Computed values

Crystal	Symmetry	Method	Remark	Result
PrNi2Sb2	I4/mmm	PBE+U	not the ground state; doubtful: the cell isn't fully relaxed	net magnetisation 2.04 μB per formula unit
Ca<sub>3</sub>GaNi<sub>5</sub>	P-1	r2SCAN meta-GGA	-	magnetic moment per formula unit 0.00 μB
Heusler VMn2Al	Fm-3m	r2SCAN meta-GGA	doubtful	total spin moment 2.78 μB per formula unit
BiF<sub>2</sub>RbS	C2/m	r²SCAN+rVV10	-	total spin moment 0.00 μB per formula unit